{"compound": "LiAlSi", "space_group": "F-43m", "method": "r2SCAN with spin–orbit coupling", "remark": "The undoped crystal's own electrons and holes change the coefficient by 10 μV/K or more up to 10¹⁹ per cm³ at 600 K and up to 10²⁰ at 900 K, and the second set's often at heavier doping and lower temperature too. Those values hang on the gap, and on giving electrons and holes the same relaxation time. r2SCAN usually makes a gap too narrow. HSE06 gives these bands a gap of 0.47 eV", "undoped Seebeck coefficient (300 K) [μV/K]": 41, "undoped Seebeck coefficient (600 K) [μV/K]": 42, "undoped Seebeck coefficient (900 K) [μV/K]": 40}
{"compound": "BiRhSe", "space_group": "P2₁3, no. 198", "method": "HSE06 with spin–orbit coupling", "undoped Seebeck coefficient (300 K) [μV/K]": 530, "undoped Seebeck coefficient (600 K) [μV/K]": 228, "undoped Seebeck coefficient (900 K) [μV/K]": 124}
{"compound": "ordered Mg₀.₆Hg₀.₄Se", "space_group": "I4̄m2, no. 119", "method": "HSE06 with spin–orbit coupling", "undoped Seebeck coefficient (a, 900 K) [μV/K]": -453, "undoped Seebeck coefficient (c, 900 K) [μV/K]": -791}
{"compound": "CsGa₇", "space_group": "R3̄m, no. 166", "method": "HSE06 with spin–orbit coupling", "undoped Seebeck coefficient (300 K) [μV/K]": -31, "undoped Seebeck coefficient (600 K) [μV/K]": -44, "undoped Seebeck coefficient (900 K) [μV/K]": -48}